We ran r²SCAN+rVV10 on VB(001) [Cmcm]/GeS(100) [Pnma] and found that its shortest interfacial contact distance is 1.89 Å and its interfacial dipole shift is 0.32 eV. When R-3m Sr3P2O8(0001) on Fd-3m Si(100) is calculated with r²SCAN+rVV10, the shortest interfacial contact distance is 1.75 Å and the interfacial dipole shift is -3.04 eV. We ran r²SCAN+rVV10 on Fm-3m NbN(100) on Fm-3m ThO2(110) and found that its shortest interfacial contact distance is 1.98 Å and its interfacial dipole shift is 1.51 eV. We ran r²SCAN+rVV10 on BP(100) [F-43m]/AgScO$_{2}$(01-12) [R-3m] and found that its shortest interfacial contact distance is 1.38 Å and its interfacial dipole shift is 1.62 eV. When Sn(100) [I4$_{1}$/amd]/Li$_{2}$O(111) [Fm-3m] is calculated with r²SCAN+rVV10, the shortest interfacial contact distance is 3.20 Å and the interfacial dipole shift is 1.36 eV. When NiS(11-20) [R3m]/CrN(100) [Fm-3m] is calculated with r²SCAN+rVV10, the shortest interfacial contact distance is 1.93 Å and the interfacial dipole shift is 1.50 eV. We ran r²SCAN+rVV10 on TiN(100) [Fm-3m]/PbI$_{2}$(0001) [P6$_{3}$mc] [4H polytype] and found that its shortest interfacial contact distance is 3.31 Å and its interfacial dipole shift is -0.806 eV. We ran r²SCAN+rVV10 on Fm-3m ScAs(100) on P-4m2 InGaSb2(001) [zincblende (100)] and found that its shortest interfacial contact distance is 2.47 Å and its interfacial dipole shift is -0.17 eV.